Computed values

formula	symmetry	system	functional	harmonic heat capacity at 298 K by r2SCAN [J/(mol K)]	measured
monoclinic SnHgAg2SeS3	Cm	-	r2SCAN+rVV10, harmonic, at constant volume	187.2	-
orthorhombic SnBaSb2	Pnma	element: Sn	r2SCAN+rVV10, harmonic, at constant volume	98.0	-
Ba3O2Cl	P-3m1	-	r2SCAN, harmonic, at constant volume	142.2	-
orthorhombic Cu4Y3Ge4	Immm	element: Y	r2SCAN, harmonic, at constant volume	261	-
B1 ScSe	-	-	r2SCAN+rVV10, harmonic, at constant volume	47.2	-
orthorhombic BaSiO3	P212121	-	r2SCAN, harmonic, at constant volume	88.5	heat capacity 90 J/(mol K) (298 K)
orthorhombic RhLaS3	Pnma	element: Rh	r2SCAN+rVV10, harmonic, at constant volume	112.5	-
cubic ScN	-	-	r2SCAN, harmonic, at constant volume	37.4	heat capacity 37.1 J/(mol K) (298.15 K)
tetragonal TiThO4	I41/a	-	r2SCAN, harmonic, at constant volume	115.8	-
SrC2	P2/c	-	r2SCAN, harmonic, at constant volume	54.0	-
LiIn2GaF6	Fm-3m	element: Li	r2SCAN, harmonic, at constant volume	225	-
orthorhombic RhSrSb	Pnma	-	r2SCAN+rVV10, harmonic, at constant volume	72.6	-